Task: estimate the r²SCAN+rVV10 with HSE06 band edges result for cubic ScSe(100) on an orthorhombic Sr2In2O5(100) substrate (remark: this method failed a lab check: a barrier's change between two metals on one substrate).
Answer: Φ_Bn 0.0794 eV and Φ_Bp 2.22 eV

Task: estimate the r²SCAN+rVV10 with HSE06 band edges result for Fm-3m AcH2(110) on Imma Zn2SnO4(010) [spinel (110)] (remark: this method failed a lab check: a barrier's change between two metals on one substrate).
Answer: Φ_Bn 0.63 eV and Φ_Bp 2.19 eV